We ran vdW-DF2 on Pt5TiGe3 (No. 38) (remark: doubtful: it includes the strain energy of another functional's geometry) and found that its ΔHf is -0.23 eV atom⁻¹.

When Li3NiIn2O6 (No. 12) is calculated with r²SCAN+U, the average Bader volume of Li is 3.1 Å^3, the average Bader volume of Ni is 7.7 Å^3, the average Bader volume of In is 11.3 Å^3 and the average Bader volume of O is 13.5 Å^3.

When Ca2Rh3Al (R-3m) is calculated with r²SCAN, the imaginary part of the dielectric constant due to interband transitions at 3 eV is 9.4 and the imaginary part of the dielectric constant due to interband transitions at 5 eV is 6.7.

We ran r²SCAN on TiNb2Zn6 (No. 191) and found that its imaginary part of the dielectric constant due to interband transitions at 3 eV is 9.4 and its imaginary part of the dielectric constant due to interband transitions at 5 eV is 12.